Computed values

DFT-r2SCAN run on LiYb2F7 (space group Cmm2) finished: mh* (∥ c) = 6.1 m_0
DFT-HSE06 run on LiAsF6 (space group R-3) finished: optical dielectric constant = 1.96, index of refraction = 1.40, birefringence Δn = 0.001, sub-bandgap reflectance = 0.028, αe = 5.33 Å³ per formula unit
DFT-r2SCAN run on Sr3ZnON2 (space group P4/mmm) finished: gravimetric heat capacity at constant volume (298 K) = 0.409 J g⁻¹ K⁻¹
r2SCAN+rVV10 with HSE06 band edges run on tungstenite (WS2) (space group P6_3/mmc), interstitial Fe atom (Fe_i), at the allowed chemical potentials that minimize its formation energy finished: E_form at the VBM (q = +1) = 1.29 eV, E_form at the VBM (q = 0) = 2.17 eV, E_form at the VBM (q = -1) = 3.53 eV, E_form at the VBM (q = -2) = 5.00 eV
DFT-HSE06 run on Ta3W(PO4)6 (space group R3) finished: theoretical Eg^dir = 1.46 eV
MS-B86bl run on YPt4Ag (space group F-43m) finished: electronic density of states near the Fermi level (within about 0.2 eV) = 0.742 states/eV per atom
DFT-r2SCAN run on Na4IrPt6Ga6 (space group Im-3m) finished: crystallographic density Dx = 11.00 g/cm³, energy above the lowest-energy combination of other phases = 74 meV atom⁻¹, cohesive energy = 4.21 eV atom⁻¹, Fermi-level density of states = 0.33 per eV per atom
r2SCAN+rVV10 run on Cu(NO3)2 (space group P-1) finished: theoretical Eg (1L) = 1.06 eV, theoretical smallest monolayer direct gap within a single spin channel = 1.12 eV
r2SCAN+rVV10 run on CaY5Te6 (space group C2/m) finished: modulus of elasticity in shear = 28.5 GPa, Young modulus = 74.4 GPa, ν = 0.31, crystallographic density Dx = 5.92 g/cm³, bulk modulus under hydrostatic loading = 63.7 GPa, universal anisotropy factor AU = 4.4
DFT-r2SCAN run on VCoAs (space group Pnma), T = 300 K finished: phonon thermal conductivity (κph) = 16 W/mK, phonon thermal conductivity of the isotopically pure crystal = 16 W/mK, κL at 100 nm grain size = 10 W/mK, lattice component of thermal diffusivity = 5.4 mm²/s, ρc_v = 2.91 MJ/(m³ K), anharmonic phonon line width in % of frequency (heat-capacity-weighted average) = 0.45
r2SCAN and r2SCAN+rVV10 run on CdZnTe2 (space group Cm) finished: max. EO coefficient rij = 5.39 pm/V, maximum n³r = 116 pm/V, max. EO figure of merit n³r/εr (εr parallel to the field) = 11.0 pm/V
r2SCAN+rVV10 run on Cmcm Sr2Ta2O7(010) on I4/mmm Bi2O2Se(103) finished: work per unit area to separate the interface into two free surfaces = 0.66 J/m2, shortest film–substrate distance = 2.45 Å, interfacial dipole = -0.26 eV
DFT-r2SCAN run on C15H15ClO6 (space group P2_1) finished: r2SCAN band gap without spin-orbit coupling = 4.41 eV
evGW0 from r2SCAN run on In2SbP (space group P-4m2) finished: Eg^dir (evGW₀) = 0.47 eV
DFT-HSE06 run on montroydite (HgO) (space group Pnma), O 1s core level finished: electron binding energy with the valence band edge Ev taken as zero = 527.05 eV
r2SCAN+U shifted to the HSE06 gap run on Cr2Ti4O11 (space group P-1) finished: photon energy at which the direct absorption coefficient reaches 1 μm⁻¹ = 3.06 eV, theoretical energy difference ΔE (absorption onset minus band gap) = 0.22 eV, photon energy at which the direct absorption coefficient reaches 10 μm⁻¹ = 3.74 eV, direct optical absorption coefficient α at λ = 589 nm = 0.00 per μm, ideal solar cell efficiency η (thickness L = 0.5 μm, direct absorption) = 4.1 %
DFT-r2SCAN run on Gd5Y11O24 (space group P1) finished: incompressibility = 146 GPa
r2SCAN+SOC run on TlSe-type InGaTe2, Si-on-Ga substitution (Si_Ga), substituted fraction x = 1/8 (remark: doubtful: it includes the strain energy of another functional's geometry) finished: substitution energy E_sub = 1.28 eV
r2SCAN+U run on CaInMoF6 (space group P-31c) finished: magnetisation μ0M = 0.21 T
r2SCAN with HSE06 band edges run on BiCuW2O8 (space group P-1), F-on-O substitution (F_O), Wyckoff position 2i (0.5, 0.73, 0.92), at the chemical potential limit that most favours the defect (remark: further charges may be stable) finished: E_form at the VBM (q = +1) = -0.10 eV, E_form at the VBM (q = 0) = 1.44 eV
rev-vdW-DF2 run on Bi2Sn2S5 (space group Pnma) finished: crystallographic density Dx = 6.00 g/cm³, energy above the lowest-energy combination of other phases = 25 meV atom⁻¹
DFT-r2SCAN run on BaCa2Ag2Sn2 (space group R-3m) finished: DOS at the Fermi level (SOC included) = 0.12 per eV per atom
r2SCAN shifted to the HSE06 gap run on Ba2LuTaO6 (space group Fm-3m) finished: photon energy at which the direct absorption coefficient reaches 10 μm⁻¹ = 5.37 eV, direct optical absorption coefficient α at λ = 589 nm = 0.00 per μm, ideal solar cell efficiency η (thickness L = 0.5 μm, direct absorption) = 0.0 %
r2SCAN with hybrid band edges run on a-La0.7Sr0.3O1.35 in contact with GaN (remark: a learned potential made the glass; this method failed a lab check: barrier for electrons) finished: conduction band discontinuity (La0.7Sr0.3O1.35 minus GaN) = 1.57 eV
DFT-r2SCAN run on HfPd9Zn2 (space group P4/mmm) finished: CIELAB lightness = 83, a* value = -8, b* coordinate in CIELAB colour space = -3, C*ab = 8
DFT-r2SCAN run on TlY3N2 (space group P6_3/mmc) finished: theoretical bandgap energy = 0.00 eV
r2SCAN+U run on MgCoF5 (space group C2/c) (remark: without LO-TO splitting) finished: ω_max(Γ) = 637 cm-1
DFT-r2SCAN run on NdAg2Ge2 (space group I4/mmm) (remark: metallic, and in good metals electrons carry most of the heat) finished: B/G = 1.90, vl = 4.32 km s⁻¹, transverse acoustic velocity = 2.40 km s⁻¹, average acoustic velocity = 2.68 km s⁻¹, Debye characteristic temperature = 292 K, theoretical minimum κL = 0.68 W/mK
r2SCAN+rVV10 shifted to the HSE06 gap run on Pa2O2Se2S (space group R-3m) finished: refractive index for 589 nm light polarised normal to the c axis = 4.23, index of refraction along c at a wavelength of 589 nm = 3.88
DFT-PBEsol run on Ti2MoAu(110) surface (space group P4/mmm), 6.8 Å thin film finished: work function Φ = 4.45 eV
r2SCAN+D3(BJ)-ATM run on Ga4AlBN2As4 (space group Cm) finished: cell volume per atom = 17.1 Å³ per atom
DFT-r2SCAN run on Zr2Mo (space group C2/m) finished: closest Zr–Mo contact distance = 2.78 Å